Calculated properties

With PBEsol+DMFT, we obtain for Co1 Ru3 Sc2 (R-3m, no. 166) (+2% uniaxial deformation along [0001], cell otherwise fixed) a γ of 16.470 mJ/(mol K²).
With PBEsol+DMFT, we obtain for Co2VSiGe (Cmcm) a γ of 29.895 mJ/(mol K²).
Calculations on ordered FeSn0.5Si0.5 (P4/mmm, no. 123) with PBEsol+DMFT yield a γ of 2.800 mJ/(mol K²).
Calculations on Fe1 Ga5 Hf1 (P4/mmm, no. 123) with PBEsol+DMFT yield a γ of 7.595 mJ/(mol K²).
Calculations on Al2 Fe2 Hf2 Pd1 Rh1 (P-4m2, no. 115) with PBEsol+DMFT yield a γ of 14.480 mJ/(mol K²).
With PBEsol+DMFT, we obtain for Co5 Ge1 (Cmmm, no. 65) a γ of 57.132 mJ/(mol K²).
Calculations on Ga3 Ru8 Si1 V4 (Pmmm, no. 47) with PBEsol+DMFT yield a γ of 18.83 mJ/(mol K²).
With PBEsol+DMFT, we obtain for B1 Co2 Fe1 (Pnma, no. 62) a γ of 47.00 mJ/(mol K²).
With PBEsol+DMFT, we obtain for a (10-10)-oriented surface of Co1 Cu1 Ru1 (P-3m1, no. 164) (film thickness 4.5 Å) a γ of 24.831 mJ/(mol K²).
With PBEsol+DMFT, we obtain for Co2 Ge2 Zr1 (I4/mmm, no. 139) ((110) biaxial strain, ε = +0.8%) a γ of 9.615 mJ/(mol K²).
With PBEsol+DMFT, we obtain for Nb1 Ru3 Ti1 W1 (P4mm, no. 99) a γ of 13.824 mJ/(mol K²).
With PBEsol+DMFT, we obtain for Cu3 Ti2 (Cmcm, no. 63) a γ of 30.370 mJ/(mol K²).
Calculations on the (110) surface of Sc2FePt (P4/mmm) (9.0 Å film) with PBEsol+DMFT yield a γ of 58.24 mJ/(mol K²).
Calculations on Co1 Pd2 Pt2 (I4/mmm, no. 139) (under 10 GPa) with PBEsol+DMFT yield a γ of 42.425 mJ/(mol K²).
Calculations on Hf1 S3 Se1 V1 (P3m1, no. 156) with PBEsol+DMFT yield a γ of 30.132 mJ/(mol K²).
Calculations on Co2 Ni1 Pd2 Pt7 (I4mm, no. 107) with PBEsol+DMFT yield a γ of 168.5 mJ/(mol K²).